compound & space group & method & result \\
\hline
Ag1 La12 Ni6 & Im-3 & DFT (r2SCAN) & states at the Fermi level per eV per atom of its element (La 5d) 1.02; states at the Fermi level per eV per atom of its element (La 4f) 0.098; states at the Fermi level per eV per atom of its element (Ni 3d) 0.26; states at the Fermi level per eV per atom of its element (Ag 4d) 0.051 \\
YHfPd4Al2 & P-6m2 & DFT (r2SCAN) & states at the Fermi level per eV per atom of its element (Y 4d) 0.70; states at the Fermi level per eV per atom of its element (Hf 5d) 0.91; states at the Fermi level per eV per atom of its element (Pd 4d) 0.15; states at the Fermi level per eV per atom of its element (Al 3p) 0.82 \\
Sc1 Zn4 Zr5 & P4/mmm & DFT (r2SCAN) & states at the Fermi level per eV per atom of its element (Sc 3d) 0.74; states at the Fermi level per eV per atom of its element (Zr 4d) 0.58; states at the Fermi level per eV per atom of its element (Zn 3d) 0.006 \\
RhNb3S6 & P-1 & DFT (r2SCAN) & states at the Fermi level per eV per atom of its element (Rh 4d) 0.38; states at the Fermi level per eV per atom of its element (Nb 4d) 0.46; states at the Fermi level per eV per atom of its element (S 3p) 0.095 \\
Co6 Fe1 Ni2 Y3 & R-3m & DFT (r2SCAN) & states at the Fermi level per eV per atom of its element (Y 4d) 0.42; states at the Fermi level per eV per atom of its element (Fe 3d) 0.63; states at the Fermi level per eV per atom of its element (Co 3d) 0.85; states at the Fermi level per eV per atom of its element (Ni 3d) 0.61 \\
Ag2 Al1 Ga1 & R3m & DFT (r2SCAN) & states at the Fermi level per eV per atom of its element (Ag 4d) 0.058; states at the Fermi level per eV per atom of its element (Ga 4s) 0.15; states at the Fermi level per eV per atom of its element (Ga 4p) 0.29; states at the Fermi level per eV per atom of its element (Al 3p) 0.30 \\
L12 Hf$_{3}$Al & - & DFT (r2SCAN) & states at the Fermi level per eV per atom of its element (Hf 5d) 0.87; states at the Fermi level per eV per atom of its element (Al 3p) 0.23 \\
Ba12MgAu5 & Immm & DFT (r2SCAN) & states at the Fermi level per eV per atom of its element (Ba 5d) 0.95; states at the Fermi level per eV per atom of its element (Au 5d) 0.037 \\
Al1 Nb1 Pt6 & P4/mmm & DFT (r2SCAN) & states at the Fermi level per eV per atom of its element (Nb 4d) 0.21; states at the Fermi level per eV per atom of its element (Pt 5d) 0.22; states at the Fermi level per eV per atom of its element (Al 3p) 0.11 \\
Fe1 Ge1 Rh1 Ti1 & F-43m & DFT (r2SCAN) & states at the Fermi level per eV per atom of its element (Ti 3d) 0.29; states at the Fermi level per eV per atom of its element (Fe 3d) 0.43; states at the Fermi level per eV per atom of its element (Rh 4d) 0.24; states at the Fermi level per eV per atom of its element (Ge 4s) 0.014; states at the Fermi level per eV per atom of its element (Ge 4p) 0.14 \\
Ag2 Ba2 Zn15 & R-3m & DFT (r2SCAN) & states at the Fermi level per eV per atom of its element (Ba 5d) 0.98; states at the Fermi level per eV per atom of its element (Ag 4d) 0.042; states at the Fermi level per eV per atom of its element (Zn 3d) 0.008 \\
Mo3 Ti2 V1 & Cmmm & DFT (r2SCAN) & states at the Fermi level per eV per atom of its element (Ti 3d) 1.32; states at the Fermi level per eV per atom of its element (V 3d) 1.10; states at the Fermi level per eV per atom of its element (Mo 4d) 1.23 \\
Al1 Ga1 Pd2 & P2$_{1}$ & DFT (r2SCAN) & states at the Fermi level per eV per atom of its element (Pd 4d) 0.15; states at the Fermi level per eV per atom of its element (Ga 4s) 0.060; states at the Fermi level per eV per atom of its element (Ga 4p) 0.26; states at the Fermi level per eV per atom of its element (Al 3p) 0.24 \\
Ga3 Sc4 Sn1 & Imm2 & DFT (r2SCAN) & states at the Fermi level per eV per atom of its element (Sc 3d) 1.16; states at the Fermi level per eV per atom of its element (Ga 4s) 0.014; states at the Fermi level per eV per atom of its element (Ga 4p) 0.31; states at the Fermi level per eV per atom of its element (Sn 5s) 0.011; states at the Fermi level per eV per atom of its element (Sn 5p) 0.20 \\
Pd2 Pt1 Rh1 & P4/mmm & DFT (r2SCAN) & states at the Fermi level per eV per atom of its element (Rh 4d) 1.76; states at the Fermi level per eV per atom of its element (Pd 4d) 1.02; states at the Fermi level per eV per atom of its element (Pt 5d) 1.15 \\
RuAgAs & P4/nmm & DFT (r2SCAN) & states at the Fermi level per eV per atom of its element (Ru 4d) 0.45; states at the Fermi level per eV per atom of its element (Ag 4d) 0.025; states at the Fermi level per eV per atom of its element (As 4s) 0.007; states at the Fermi level per eV per atom of its element (As 4p) 0.10 \\
Au1 Rh2 S4 & Fd-3m & DFT (r2SCAN) & states at the Fermi level per eV per atom of its element (Au 5d) 0.69; states at the Fermi level per eV per atom of its element (Rh 4d) 0.69; states at the Fermi level per eV per atom of its element (S 3p) 0.77 \\
Au7 Pd4 Y1 & P-1 & DFT (r2SCAN) & states at the Fermi level per eV per atom of its element (Y 4d) 0.40; states at the Fermi level per eV per atom of its element (Pd 4d) 0.26; states at the Fermi level per eV per atom of its element (Au 5d) 0.089 \\
Al3 Y5 & I4/mcm & DFT (r2SCAN) & states at the Fermi level per eV per atom of its element (Y 4d) 0.83; states at the Fermi level per eV per atom of its element (Al 3p) 0.31 \\
BaMg5In2 & Immm & DFT (r2SCAN) & states at the Fermi level per eV per atom of its element (Ba 5d) 0.58; states at the Fermi level per eV per atom of its element (In 5s) 0.031; states at the Fermi level per eV per atom of its element (In 5p) 0.62 \\
germanium monophosphide & P-3m1 & r²SCAN+rVV10 & states at the Fermi level per eV per atom of its element (Ge 4s) 0.075; states at the Fermi level per eV per atom of its element (Ge 4p) 0.077; states at the Fermi level per eV per atom of its element (P 3p) 0.14 \\
Ba1 Ni1 Rh2 & R3m & DFT (r2SCAN) & states at the Fermi level per eV per atom of its element (Ba 5d) 0.13; states at the Fermi level per eV per atom of its element (Ni 3d) 1.70; states at the Fermi level per eV per atom of its element (Rh 4d) 0.81 \\
Mg3Zn4Al2 & C2/m & DFT (r2SCAN) & states at the Fermi level per eV per atom of its element (Zn 3d) 0.010; states at the Fermi level per eV per atom of its element (Al 3p) 0.50 \\
AgGa3Al & P63mc & DFT (r2SCAN) & states at the Fermi level per eV per atom of its element (Ag 4d) 0.052; states at the Fermi level per eV per atom of its element (Ga 4s) 0.12; states at the Fermi level per eV per atom of its element (Ga 4p) 0.25; states at the Fermi level per eV per atom of its element (Al 3p) 0.22 \\
Ag1 In2 Zn2 & C2/c & DFT (r2SCAN) & states at the Fermi level per eV per atom of its element (Ag 4d) 0.044; states at the Fermi level per eV per atom of its element (Zn 3d) 0.009; states at the Fermi level per eV per atom of its element (In 5s) 0.11; states at the Fermi level per eV per atom of its element (In 5p) 0.50 \\
Al1 Sc3 & Immm & DFT (r2SCAN) & states at the Fermi level per eV per atom of its element (Sc 3d) 0.91; states at the Fermi level per eV per atom of its element (Al 3p) 0.29 \\
In1 Ru2 Y5 & I4/mcm & DFT (r2SCAN) & states at the Fermi level per eV per atom of its element (Y 4d) 0.66; states at the Fermi level per eV per atom of its element (Ru 4d) 0.39; states at the Fermi level per eV per atom of its element (In 5s) 0.023; states at the Fermi level per eV per atom of its element (In 5p) 0.41 \\
AcAu3Si & I4mm & DFT (r2SCAN) & states at the Fermi level per eV per atom of its element (Ac 6d) 0.84; states at the Fermi level per eV per atom of its element (Ac 5f) 0.099; states at the Fermi level per eV per atom of its element (Au 5d) 0.084; states at the Fermi level per eV per atom of its element (Si 3p) 0.42 \\
Sr2Ag4Zn3In & P-4m2 & DFT (r2SCAN) & states at the Fermi level per eV per atom of its element (Sr 4d) 0.69; states at the Fermi level per eV per atom of its element (Ag 4d) 0.044; states at the Fermi level per eV per atom of its element (Zn 3d) 0.006; states at the Fermi level per eV per atom of its element (In 5s) 0.047; states at the Fermi level per eV per atom of its element (In 5p) 0.94 \\
AuTe2Cl & Cmcm & r²SCAN+rVV10 & states at the Fermi level per eV per atom of its element (Au 5d) 0.038; states at the Fermi level per eV per atom of its element (Te 5s) 0.004; states at the Fermi level per eV per atom of its element (Te 5p) 0.081; states at the Fermi level per eV per atom of its element (Cl 3p) 0.013 \\
ScSn2 & Cmmm & DFT (r2SCAN) & states at the Fermi level per eV per atom of its element (Sc 3d) 0.54; states at the Fermi level per eV per atom of its element (Sn 5s) 0.036; states at the Fermi level per eV per atom of its element (Sn 5p) 0.25 \\
Pd3 Zr1 & Pm-3m & DFT (r2SCAN) & states at the Fermi level per eV per atom of its element (Zr 4d) 0.63; states at the Fermi level per eV per atom of its element (Pd 4d) 0.050 \\